First-principles data

r2SCAN gives Au2MgO4 (No. 88) (remark: has imaginary modes) a largest imaginary phonon frequency of -75 cm⁻¹, a frequency of the highest phonon mode of 675 cm⁻¹ and a highest LO phonon frequency at Γ of 675 cm⁻¹. r2SCAN gives monoclinic lithium zirconate (remark: has imaginary modes) a largest imaginary phonon frequency of -52 cm⁻¹, a frequency of the highest phonon mode of 809 cm⁻¹ and a highest LO phonon frequency at Γ of 809 cm⁻¹. r2SCAN predicts that V2Li5N5 (No. 12) (remark: has imaginary modes) has a largest imaginary phonon frequency of -70 cm⁻¹, a frequency of the highest phonon mode of 1004 cm⁻¹ and a highest LO phonon frequency at Γ of 1004 cm⁻¹. r2SCAN predicts that SrAgC2O6 (No. 15) (remark: has imaginary modes) has a largest imaginary phonon frequency of -52 cm⁻¹. r2SCAN predicts that CuBaTeF (No. 129) (remark: has imaginary modes) has a largest imaginary phonon frequency of -32 cm⁻¹, a frequency of the highest phonon mode of 328 cm⁻¹ and a highest LO phonon frequency at Γ of 328 cm⁻¹. r2SCAN gives KMgP3O9 (P-6c2) (remark: has imaginary modes) a largest imaginary phonon frequency of -26 cm⁻¹ and a frequency of the highest phonon mode of 1355 cm⁻¹. r2SCAN gives Cu2K3HP4O14 (No. 2) (remark: has imaginary modes) a largest imaginary phonon frequency of -308 cm⁻¹, a frequency of the highest phonon mode of 1424 cm⁻¹ and a highest LO phonon frequency at Γ of 1424 cm⁻¹. r2SCAN gives AgYCaSe2S (No. 63) (remark: has imaginary modes) a largest imaginary phonon frequency of -10 cm⁻¹, a frequency of the highest phonon mode of 296 cm⁻¹ and a highest LO phonon frequency at Γ of 289 cm⁻¹. r2SCAN predicts that YIrO4 (P21/c) (remark: has imaginary modes) has a largest imaginary phonon frequency of -19 cm⁻¹. r2SCAN+rVV10 predicts that ZnBi2O4 (No. 12) (remark: has imaginary modes) has a largest imaginary phonon frequency of -8 cm⁻¹, a frequency of the highest phonon mode of 592 cm⁻¹ and a highest LO phonon frequency at Γ of 592 cm⁻¹. r2SCAN gives GaCaP (No. 62) (remark: has imaginary modes) a largest imaginary phonon frequency of -35 cm⁻¹.